1. intermetallic Zr₄CoHg (I422): MACE-MPA-0 (machine-learned potential) unit cell volume 246.5 Å³, number of atoms in the cell 12
2. cadmium mercury oxide (CdHgO₂) (P6₃/mmc): MACE-MPA-0 (machine-learned potential) unit cell volume 138.4 Å³, number of formula units Z 2
3. magnesium scandium niobium oxide (Mg₂ScNbO₆) (C2/m): DFT (PBEsol) unit cell volume 221.7 Å³, number of atoms in the cell 20, volume per atom 11.09 Å³
4. intermetallic Fe₅CoAl₆ (Cmmm): r2SCAN meta-GGA unit cell volume 285.1 Å³, number of atoms in the cell 24
5. intermetallic Fe₅Ni₃Pt₂ (R3̄m): PET-OMat-S (machine-learned potential) unit cell volume (hexagonal axes, Z = 3) 380.5 Å³, volume per atom 12.68 Å³
6. intermetallic Hf₂ZrTaTi₈ (C2/m): DFT (PBEsol) unit cell volume (Z = 2) 432.5 Å³, volume per atom 18.02 Å³
7. In4GeS8 (F-43m): r2SCAN+rVV10 unit cell volume 1168 Å³, number of formula units Z 4
8. YScRuIr (F-43m): r2SCAN meta-GGA unit cell volume (16 atoms) 288.2 Å³, volume per atom 18.01 Å³